DFT results

Formula	Space group	Functional	Remark	Result
Ti2SnS4Te2	No. 8	HSE06+D3(BJ)	-	unit cell volume (Z = 2) 404.6 Å³
Na5InCl8	No. 65	DFT-r2SCAN	-	unit-cell volume 705.6 Å³; number of atoms in the cell 28
Ru2CuAl6	No. 71	MACE-MPA-0 (machine-learned potential)	-	conventional cell volume 299.4 Å³; number of atoms in the cell 18; volume per atom 16.64 Å³
WMo3Se8	No. 187	r2SCAN+D4	-	conventional cell volume 252.7 Å³; number of formula units Z 1
AgCu2PTe4	P1	DFT-r2SCAN	-	unit cell volume 430.2 Å³; number of formula units Z 2; volume per atom 26.89 Å³
LaY3Mo4O14	No. 2	r2SCAN+U	-	unit cell volume (22 atoms) 279.6 Å³
MnS	Cmc21	PET-OMat-S+D3(BJ) (machine-learned potential)	doubtful	cell volume V (Z = 4) 172.6 Å³
TlFeO2	I-42d	r2SCAN+rVV10	-	unit cell volume (Z = 4) 257.4 Å³; volume per atom 16.09 Å³
SrCa(O2)2	No. 12	r2SCAN+rVV10	-	unit cell volume 164.9 Å³; number of formula units Z 2
HfTaSi	No. 46	DFT-HSE06	-	volume of the conventional unit cell 206.1 Å³; number of atoms in the cell 12
KCdZnCl5	C2/c	r2SCAN+rVV10	-	cell volume 843.2 Å³; number of formula units Z 4
InMnSn	No. 129	MACE-MPA-0 (machine-learned potential)	-	cell volume 130.0 Å³; number of formula units Z 2; volume per atom 21.67 Å³
RbK4F5	C2/m	DFT-r2SCAN	-	volume of the unit cell (20 atoms) 390.1 Å³
tetragonal SmVO4	No. 141	DFT-r2SCAN	-	conventional cell volume (Z = 4) 337.4 Å³
Ge2SnSe2Te	No. 139	DFT (LDA)	-	conventional cell volume 294.1 Å³; number of formula units Z 2
KInS2	R3m	PET-OMAD-S (machine-learned potential)	-	volume of the conventional unit cell (hexagonal axes) 282.5 Å³; number of atoms in the cell 12
AgInBr5	No. 15	r2SCAN+rVV10	-	unit cell volume (28 atoms) 841.7 Å³; volume per atom 30.06 Å³
WS3	No. 130	PET-OMat-S+D3(BJ) (machine-learned potential)	-	volume of the conventional unit cell (Z = 4) 377.3 Å³; volume per atom 23.58 Å³
TiTaAl	P63/mmc	HISS	-	volume of the unit cell 98.23 Å³; number of formula units Z 2
ZrTa2Ru6In3	Cmmm	N12	-	conventional cell volume (24 atoms) 387.2 Å³
Na2CaSb2	No. 127	r2SCAN+rVV10	-	volume of the conventional unit cell 308.7 Å³; number of atoms in the cell 10
LiMnAs	P4/nmm	DFT-PBE	-	unit cell volume (Z = 2) 98.46 Å³
Ca3(PO4)2	R-3	DFT-r2SCAN	-	volume of the conventional unit cell (hexagonal axes, 39 atoms) 444.2 Å³; volume per atom 11.39 Å³
In	I4/mmm	WC	-	cell volume V (2 atoms) 51.51 Å³